## film of Pbcn AlTaO₄(010) on F4̄3m AlSb(110)
r²SCAN+rVV10 results
work per unit area to separate the interface into two free surfaces: 0.539 J/m2
minimum atom–atom distance between film and substrate: 1.88 Å
interface dipole: -1.33 eV

## film of I4₁/amd Mo₂N(001) on I4/mmm Gd₂BiO₂(001)
r²SCAN+rVV10 results
work per unit area to separate the interface into two free surfaces: 2.09 J/m2
minimum atom–atom distance between film and substrate: 2.80 Å
work function difference (Mo₂N minus Gd₂BiO₂): -1.31 eV